monoclinic Ca₃IrO₆ [P2₁/c]
functional: r²SCAN
remark: without LO-TO splitting
top zone-centre optical mode: 742 cm⁻¹

rhombohedral Cs₄Rb₃NaH₈ [R3̄m]
functional: r²SCAN+rVV10
shortest Na–H bond length: 2.78 Å
shortest Rb–H bond length: 2.93 Å
shortest Cs–H bond length: 3.07 Å

Fe(110)/Ti(0001)
functional: r²SCAN+rVV10
work per unit area to separate the interface into two free surfaces: 4.93 J m⁻²
smallest cross-interface atomic separation: 2.35 Å

orthorhombic VNiRuRh [Pmmm]
functional: r²SCAN
interband ε2 at 3 eV: 27
interband ε2 at 5 eV: 7.0

tetragonal SrY₂PtO₅ [P4/mbm]
functional: r²SCAN
Bader volume averaged over Sr sites: 17.1 Å3
Bader volume averaged over Y sites: 11.8 Å3
Bader volume averaged over Pt sites: 18.5 Å3
Bader volume averaged over O sites: 12.6 Å3

K2PbSnTe4 [I-42m]
functional: r²SCAN+rVV10
EFG Vzz (Sn): -1.38 ×10²¹ V/m²
electric field gradient asymmetry η at the tin nucleus: 0.00
EFG Vzz (Te): 44.7 ×10²¹ V/m²
electric field gradient asymmetry η at the tellurium nucleus: 0.67

Na2LiIrH6 [P-3m1]
functional: r²SCAN
iridium 5d occupation number per atom: 8.2
occupied Ir 5d band center relative to the valence band maximum: -1.11 eV
hydrogen 1s occupation number per atom: 1.3
occupied H 1s band center relative to the valence band maximum: -2.28 eV

HfGeO4 [I41/a], O 1s core level
functional: HSE
EB measured from E_VBM: 526.98 eV

orthorhombic BaGa₂O₃S [Imm2]
functional: GW (G0W0@r²SCAN)
calculated E_gap: 5.16 eV

orthorhombic CaMgGe [Pnma]
functional: r²SCAN shifted to the HSE06 gap
na(589 nm): 5.79
real part of the refractive index for E ∥ b at 589 nm: 4.64
refractive index n in the crystallographic c direction at λ = 589 nm: 5.52

orthorhombic La₃CoSn₇ [Amm2]
functional: r²SCAN
unscreened free-electron (Drude) plasma energy: 3.14 eV
lowest unscreened intraband plasma energy over electric-field directions: 1.56 eV
lowest volume plasmon energy Ep: 13.42 eV
quasi-static Q_LSPR (−ε1/ε2) at 633 nm: 0.10
percentage of solar radiation absorbed by an opaque slab: 40 %
VLT (10 nm film): 21 %

P42/mnm SnO2(100) on R-3m TlBiTe2(10-14)
functional: r²SCAN+rVV10
work per unit area to separate the interface into two free surfaces: 0.723 J m⁻²
smallest cross-interface atomic separation: 2.42 Å
interface dipole Δ: 1.36 eV

tetragonal RbAgH₂ [I4̄2d]
functional: r²SCAN
average electron effective mass: 0.42 m₀

orthorhombic TiTa₃Nb₂ [Cmmm]
functional: r²SCAN
magnitude of the Nb quadrupole coupling constant: 14.9 MHz
position of the highest-frequency peak in the niobium NQR spectrum: 2.46 MHz

tetragonal tricalcium aluminate (Ca₃Al₂O₆) [I4/mmm]
functional: HSE
high-frequency relative permittivity: 3.24
n: 1.80
double refraction: 0.020
reflectivity below the band gap: 0.082
electronic polarizability volume: 12.9 Å³ per formula unit
lab value: Ca3Al2O6 (Pa-3): refractive index = 1.71 (at 589 nm, 298 K)

trigonal HfSi₂C₃ [P3m1]
functional: r²SCAN
remark: doubtful
average electron effective mass: 0.70 m₀

orthorhombic CuMgO₂ [Cmme]
functional: r²SCAN
mh* along a: 0.62 m₀
c-axis hole mass mh,c: 1.1 m₀
hole mass along the b-axis: 26 m₀

orthorhombic osmium sesquisilicide (Os₂Si₃) [Pbcn], antimony atom occupying a silicon lattice site (Sb_Si), site 8d at 0.13 0.4 0.4, in the growth that favours it most
functional: r²SCAN with HSE06 band edges
formation energy E_f of the defect with charge +1 for a Fermi level at the top of the valence band: 0.40 eV
formation energy E_f of the defect with charge 0 for a Fermi level at the top of the valence band: 1.82 eV

monoclinic Sr₂Sb₂O₂Se₃ [C2/m], holes
functional: r²SCAN + spin-orbit coupling
remark: The undoped crystal's own electrons and holes change the coefficient by 10 μV/K or more up to 10¹⁸ per cm³ at 900 K, and the second set's often at heavier doping and lower temperature too. Those values hang on the gap, and on giving electrons and holes the same relaxation time. r2SCAN usually makes a gap too narrow. HSE06 gives these bands a gap of 1.12 eV
peak thermoelectric power factor per relaxation time at 300 K for a thermopower magnitude of 100 μV/K or more: 4.4 ×10¹⁰ W/(m K² s)
peak thermoelectric power factor per relaxation time at 600 K for a thermopower magnitude of 100 μV/K or more: 25 ×10¹⁰ W/(m K² s)

cubic Sr₂TiOsO₆ [Fm3̄m], fluorine atom occupying an oxygen lattice site (F_O), 1 in 18
functional: HSE
remark: doubtful: the cell isn't fully relaxed
substitution energy E_sub: -1.28 eV

monoclinic copper metaphosphate (CuP₂O₆) [C2/c]
functional: r²SCAN
Curie-Weiss temperature θCW: -16 K

Fe2Co8Rh [C2/m]
functional: r²SCAN
EFG Vzz (Fe): 1.00 ×10²¹ V/m²
electric field gradient asymmetry η at the iron nucleus: 0.42
EFG Vzz (Rh): -1.37 ×10²¹ V/m²
electric field gradient asymmetry η at the rhodium nucleus: 0.69

Ba2Pd6ZnB [R-3m]
functional: r²SCAN
CIELAB lightness L*: 78
CIE 1976 a* coordinate: 1
colour coordinate b*: 4
CIELAB chroma C*: 4

ScGa3N4 [Cm], (11-1) surface, ending in Ga2N2 over ScGaN2, from the bulk band edges
functional: HSE
conduction band minimum below the vacuum level: 3.45 eV